compound, symmetry, system, functional, remark, result
ordered ZnTe0.5S0.5, "Cm, #8", "Te on the Zn site, position 2a, x/a = 0.23, y/b = 0, z/c = 0.75", DD-RSH-CAM, -, (2+/+) CTL above the VBM 0.31 eV; (2+/+) CTL below the CBM 2.23 eV; (+/0) CTL above the VBM 0.95 eV; (+/0) CTL below the CBM 1.59 eV; (0/-) CTL above the VBM 1.63 eV; (0/-) CTL below the CBM 0.91 eV
β-germanium nitride, "P6_3/m, #176", N self-interstitial, hybrid DFT (HSE06), further charges may be stable, (3+/+) CTL above the VBM 0.80 eV; (3+/+) CTL below the CBM 2.90 eV; (+/0) CTL above the VBM 1.85 eV; (+/0) CTL below the CBM 1.85 eV; (0/-) CTL above the VBM 2.18 eV; (0/-) CTL below the CBM 1.52 eV
Y(BH4)3, Fm-3c, Hf on Y's site, r2SCAN with HSE06 band edges, -, (+/0) CTL above the VBM 4.69 eV; (+/0) CTL below the CBM 1.20 eV
zinc-blende Ge0.5Si0.5, "F-43m, #216", substitutional F on the Ge site, r2SCAN with HSE06 band edges, -, (+/0) CTL above the VBM 0.27 eV; (+/0) CTL below the CBM 0.83 eV; (0/-) CTL above the VBM 0.56 eV; (0/-) CTL below the CBM 0.53 eV
RbDyO2, R-3m, C on O's site, r2SCAN with HSE06 band edges, further charges may be stable; 4f levels left out, (4+/0) CTL above the VBM 2.22 eV; (4+/0) CTL below the CBM 2.86 eV; (0/-) CTL above the VBM 3.43 eV; (0/-) CTL below the CBM 1.65 eV; (-/2-) CTL above the VBM 4.13 eV; (-/2-) CTL below the CBM 0.94 eV
MgGa2SiN4, "I-42m, #121", vacant N site, hybrid DFT (HSE06), -, (3+/2+) CTL above the VBM 0.64 eV; (3+/2+) CTL below the CBM 3.55 eV; (2+/+) CTL above the VBM 0.74 eV; (2+/+) CTL below the CBM 3.46 eV; (+/0) CTL above the VBM 3.33 eV; (+/0) CTL below the CBM 0.86 eV
ordered Hf0.75Zr0.25O2, "P1, #1", Hf self-interstitial, DD-RSH-CAM, further charges may be stable, (4+/3+) CTL above the VBM 4.72 eV; (4+/3+) CTL below the CBM 2.06 eV; (3+/0) CTL above the VBM 5.08 eV; (3+/0) CTL below the CBM 1.70 eV
KBi2CuS4, "Cmc2_1, #36", substitutional Mg on the Cu site, hybrid DFT (HSE06), -, (+/0) CTL above the VBM 1.50 eV; (+/0) CTL below the CBM 0.00 eV
bixbyite In2O3, Ia-3, Mg on In's site, PBE0, -, (0/-) CTL above the VBM 1.14 eV
SrB2S4, "P2_1/c, #14", "vacant B site, Wyckoff position 4e at (0.47, 0.58, 0.57)", r2SCAN with HSE06 band edges, further charges may be stable, (+/-) CTL above the VBM 1.19 eV; (+/-) CTL below the CBM 2.64 eV; (2-/3-) CTL above the VBM 2.37 eV; (2-/3-) CTL below the CBM 1.46 eV
BaSi6ON8, "Imm2, #44", "substitutional Mn on the Si site, Wyckoff position 8e at (0.2, 0.34, 0.97)", hybrid DFT (HSE06), -, (+/0) CTL above the VBM 1.14 eV; (+/0) CTL below the CBM 4.48 eV; (0/-) CTL above the VBM 1.96 eV; (0/-) CTL below the CBM 3.66 eV; (-/2-) CTL above the VBM 2.76 eV; (-/2-) CTL below the CBM 2.87 eV
chalcopyrite zinc germanium arsenide, -, As on the Zn site, DD-RSH-CAM, further charges may be stable, (2+/+) CTL above the VBM 0.22 eV; (2+/+) CTL below the CBM 0.96 eV; (+/-) CTL above the VBM 1.06 eV; (+/-) CTL below the CBM 0.11 eV